Computed values

compound, symmetry, case, method, remark, net spin moment [μ_B/atom]
B2 Ca1 O8 Si2, "P-3, No. 147", -, DFT (r2SCAN), -, 0.00
Cu1 F8 K3 Li2, "P-3m1, No. 164", -, DFT (r2SCAN), -, 0.00
MnAs2O6, P-31m, on the lattice of MnSb2O6, DFT (r2SCAN), -, 0.56
Ba1 Ge1 Zn1, "P6_3/mmc, No. 194", -, DFT (r2SCAN), -, 0.00
Nb1 Sn3 Te5, "I-4, No. 82", -, r2SCAN+rVV10, the magnetic order is undecided, 0.00
Ca1 O6 Pu1 Sr2, "P2_1/c, No. 14", -, DFT (r2SCAN), -, 0.20
C3 Hf4, "R-3m, No. 166", -, DFT (r2SCAN), -, 0.00
Ba3 Ca2 Sr7, "Cmmm, No. 65", -, DFT (r2SCAN), -, 0.11
Al4 Sc5, "P6_3/mcm, No. 193", -, DFT (r2SCAN), -, 0.07
Ge1 K2 P2, "Ibam, No. 72", -, r2SCAN+rVV10, -, 0.00
Cr1 Pt3 Te8, "C2/m, No. 12", -, BEEF-vdW, -, 0.24
NaCoCl3, C2/c, -, r2SCAN+U+rVV10, -, 0.00